* strained GaIn₃As₃Sb with ε = −1.2%: VASP (HSE06, coarse mesh) common logarithm of the Auger coefficient for the direct eeh process -26.28 cm⁶/s, log10 of the direct hole Auger coefficient Cp -26.19 cm⁶/s, height of the lowest X or L conduction-band minimum 0.512 eV